Simulation summary

Ga in Ag at 415 °C and −1.2 GPa by VASP (PBE) (remark: positive pressure is hydrostatic tension) -> solute-vacancy binding energy 0.0802 eV, solute's relaxation volume -2.29 Å³, activation energy of the solute's diffusion 1.40 eV, log10 of the solute's D in cm²/s -12.34
HgSiSe3 [P4_2/mnm] by r2SCAN+rVV10 -> net magnetic moment 0.00 μB per atom
KLaGeS4 [P2_1] by DFT (PBE) -> density 3.21 g/cm³, energy above competing phases -30 meV/atom, cohesive energy 4.33 eV/atom
CaMnO2 [C2/c] by r2SCAN+U -> calculated least direct gap 3.10 eV
HfTi2N3 [P-3m1], neutral Hf-on-Ti antisite, 24-atom cell by DFT (PBE) -> density of states within about 0.4 eV of the Fermi level 0.367 states/eV per atom
cubic perovskite CsCaF3 [Pm-3m] by LDA+SOC -> mean electron effective mass 0.44 electron masses
CaLu2Pd3 [P4/mmm] by DFT (r2SCAN) -> width of the hyperbolic range of photon energy 0.00 eV, chroma C* 21, lightness L* 81, redness a* 5, yellowness b* 20, least plasma energy over polarisations 5.73 eV
NaCdP [P6_3mc] by PET-OMAD-S (machine-learned potential) -> formation energy -0.25 eV per atom